Calculated properties

Calculations on Fe2IrO6 in P42/mnm with r2SCAN+U yield a volume of the unit cell of 188.3 Å³ and a number of atoms in the cell of 18.

Calculations on In1 Si1 in F-43m, no. 216 with PET-OMAD-S (machine-learned potential) yield a volume of the unit cell of 217.0 Å³, a number of formula units Z of 4 and a volume per atom of 27.13 Å³.

With PBEsol, we obtain for Ge1 N1 Sc2 in P6₃/mmc, no. 194 a volume of the unit cell of 120.2 Å³, a number of formula units Z of 2 and a volume per atom of 15.02 Å³.

With MACE-MPA-0 (machine-learned potential), we obtain for Mn2 Pd1 Ta3 in P4/mmm, no. 123 a volume of the unit cell of 91.32 Å³ and a number of atoms in the cell of 6.

With r2SCAN, we obtain for Ge4 Hf1 Sc1 in Amm2, no. 38 a volume of the unit cell of 216.7 Å³ and a number of atoms in the cell of 12.

With PBEsol, we obtain for CsLiSO4 in F-43m a volume of the unit cell of 474.6 Å³, a number of atoms in the cell of 28 and a volume per atom of 16.95 Å³.

Calculations on Ba2 O6 Ru1 Sn1 in P4/mmm, no. 123 with PBE yield a volume of the unit cell of 138.8 Å³ and a number of atoms in the cell of 10.

With r2SCAN+D4, we obtain for I1 O1 U1 in P4/nmm, no. 129 a volume of the unit cell (Z = 2) of 152.0 Å³ and a volume per atom of 25.33 Å³.

Calculations on Ba1 Cu2 Eu1 Ga4 in Amm2, no. 38 with HSE06 yield a volume of the unit cell (16 atoms) of 354.5 Å³.

Calculations on Bi1 Ca1 I1 O2 in Cmcm, no. 63 with PBE yield a volume of the unit cell of 447.6 Å³ and a number of atoms in the cell of 20.

With r2SCAN, we obtain for Sm4EuNi3C in C2/m a volume of the unit cell of 1636 Å³ and a number of formula units Z of 8.

With MACE-MPA-0 (machine-learned potential), we obtain for Bi3 La4 Mg4 O2 Sb1 in Amm2, no. 38 a volume of the unit cell (Z = 2) of 689.6 Å³.

Calculations on Cr1 Mn2 O6 V1 in P2₁/m, no. 11 with PBE+U yield a volume of the unit cell (20 atoms) of 207.2 Å³.

Calculations on L12 VIr₃ with SCAN+rVV10 yield a volume of the unit cell of 52.97 Å³ and a number of formula units Z of 1.

With PET-OMAD-S (machine-learned potential), we obtain for Ge1 O4 Sn1 in Pmn2₁, no. 31 a volume of the unit cell (12 atoms) of 129.3 Å³ and a volume per atom of 10.77 Å³.

With PBE, we obtain for C2 Mo1 Si1 in P3m1, no. 156 a volume of the unit cell of 46.93 Å³ and a number of atoms in the cell of 4.